Calculated properties

According to r2SCAN+SOC, SrMg2As2 [P-3m1] has a undoped Seebeck coefficient (900 K) of -354 μV/K. At the HSE06+SOC level, Zr3Al4C6 [R-3m, no. 166] shows a undoped Seebeck coefficient (600 K) of -1 μV/K and a undoped Seebeck coefficient (900 K) of -1 μV/K. At the r2SCAN+SOC level, PtSnS4 [C2/m, no. 12] shows a undoped Seebeck coefficient (900 K) of -29 μV/K. At the HSE06+SOC level, In2SbP [I-42d, no. 122] shows a undoped Seebeck coefficient (a, 600 K) of -455 μV/K, a undoped Seebeck coefficient (a, 900 K) of -297 μV/K, a undoped Seebeck coefficient (c, 600 K) of -434 μV/K and a undoped Seebeck coefficient (c, 900 K) of -287 μV/K. At the HSE06+SOC level, AgBSe2 [P-1, no. 2] shows a undoped Seebeck coefficient (900 K) of -290 μV/K. At the HSE06+SOC level, SrIr2P2 [P3_221, no. 154] shows a undoped Seebeck coefficient (300 K) of -126 μV/K, a undoped Seebeck coefficient (600 K) of -76 μV/K and a undoped Seebeck coefficient (900 K) of -67 μV/K. According to r2SCAN+SOC, LaAg2BiO2Se2 [P4mm, no. 99] (remark: The undoped crystal's own electrons and holes change the coefficient by 10 μV/K or more up to 10¹⁸ per cm³ at 600 K and up to 10²⁰ at 900 K, and the second set's often at heavier doping and lower temperature too. Those values, of which some even have their sign reversed, hang on the gap, and on giving electrons and holes the same relaxation time. r2SCAN usually makes a gap too narrow. HSE06 gives these bands a gap of 0.92 eV) has a undoped Seebeck coefficient (300 K) of -553 μV/K, a undoped Seebeck coefficient (600 K) of -301 μV/K and a undoped Seebeck coefficient (900 K) of -215 μV/K. According to r2SCAN+SOC, BaTl2 [P6_3/mmc, no. 194] (remark: The undoped crystal's own electrons and holes change the coefficient by 10 μV/K or more up to 10²⁰ per cm³ at 300 K, up to 10²⁰ at 600 K and up to 10²¹ at 900 K, and the second set's often at heavier doping and lower temperature too. Those values, of which some even have their sign reversed, hang on the overlap, and on giving electrons and holes the same relaxation time. r2SCAN can close a real gap. HSE06 gives these bands no gap) has a undoped Seebeck coefficient (a, 300 K) of 7 μV/K, a undoped Seebeck coefficient (a, 600 K) of -13 μV/K, a undoped Seebeck coefficient (a, 900 K) of -27 μV/K, a undoped Seebeck coefficient (c, 600 K) of -71 μV/K and a undoped Seebeck coefficient (c, 900 K) of -64 μV/K. According to r2SCAN+SOC, InGaN2 [I-42d, no. 122] (remark: The undoped crystal's own electrons and holes change the coefficient by 10 μV/K or more up to 10¹⁹ per cm³ at 900 K, and the second set's often at heavier doping and lower temperature too. Those values hang on the gap, and on giving electrons and holes the same relaxation time. r2SCAN usually makes a gap too narrow. HSE06 gives these bands a gap of 1.50 eV) has a undoped Seebeck coefficient (600 K) of -492 μV/K and a undoped Seebeck coefficient (900 K) of -307 μV/K.